DFT results

According to HSE06 with spin–orbit coupling, the Al₀.₇₅Ga₀.₂₅As₀.₈₁₂₅Sb₀.₁₈₇₅/InₓAl₁₋ₓAs (x = 0.1875) heterojunction grown on InP(001) has a conduction band offset of the second layer with respect to the first layer of -0.009 eV, a valence band offset of the first layer with respect to the second layer of 0.271 eV, a computed energy gap of the first layer of 1.491 eV and a computed energy gap of the second layer of 1.753 eV. According to r2SCAN, TiZn intermetallic [P4/mmm] has a plasma frequency ωp of 4.75 eV, an rms electron group velocity at EF of 5.15 ×10⁵ m/s, a ρ0λ product of 11.5 ×10⁻¹⁶ Ω m², a smallest intraband plasma frequency of 3.81 eV, a Drude plasma energy (maximum over directions) of 5.16 eV and an electrical resistivity times electron mean free path (ρ·λ) for transport along the best axis of 9.76 ×10⁻¹⁶ Ω m². According to r2SCAN, the cesium potassium lutetium fluoride Cs₂KLuF₆ [I4/m] has a volume of 20.5 A^3/atom. At the HSE06 with spin–orbit coupling level, holes in melilite-type Sr₂ZnGe₂OS₆ shows an absolute Seebeck coefficient S(T = 300 K) at doping level N = 1e+18 cm⁻³ of 691 μV K⁻¹, an absolute Seebeck coefficient S(T = 300 K) at doping level N = 1e+19 cm⁻³ of 493 μV K⁻¹, an absolute Seebeck coefficient S(T = 300 K) at doping level N = 1e+20 cm⁻³ of 296 μV K⁻¹ and an absolute Seebeck coefficient S(T = 300 K) at doping level N = 1e+21 cm⁻³ of 116 μV K⁻¹. At the r2SCAN level, a P dopant on an O site in Al₄₀O₆₀ glass (averaged over sites, EF = E_VBM, chemical potentials from black P and the O₂ molecule) (remark: the same calculation in HSE06 failed its lab check; a learned potential made the glass) shows a formation energy in charge state +1 of 5.21 eV, a formation energy in charge state 0 of 7.11 eV and a formation energy in charge state -1 of 9.47 eV. According to r2SCAN, Sr6SeSTe4 [C2/m] has an average electronic part of the relative permittivity of 5.109 and a n∞ (orientational average) of 2.260. At the PBEsol level, ordered Al₀.₅Ga₀.₅ [R3̄m] (biaxially strained by -1.5% in the (0001) plane ({111} in cubic notation)) (remark: doubtful) shows a DOS near EF (about ±0.4 eV) of 0.382 states/eV per atom. According to r2SCAN with spin–orbit coupling, Sc2CoPtC [P4/mmm] has a spin magnetization μ₀M of 0.19 T.